DFT results

BaPdAs2O7 (C2/m); r2SCAN+rVV10; density 4.90 g/cm³; energy relative to competing phases 73 meV atom⁻¹; cohesive energy per atom 4.63 eV per atom
TaCuAg2S4 (P-42m, tetragonal); r2SCAN meta-GGA; density 4.82 g/cm³; energy relative to competing phases -11 meV atom⁻¹; cohesive energy per atom 4.31 eV per atom
RuLuSr2O6 double perovskite; r2SCAN meta-GGA; density 6.81 g/cm³; energy relative to competing phases -43 meV atom⁻¹; cohesive energy per atom 5.87 eV per atom
YTlO2 (R-3m, rhombohedral); r2SCAN+rVV10; density 8.11 g/cm³; energy relative to competing phases 92 meV atom⁻¹; cohesive energy per atom 5.71 eV per atom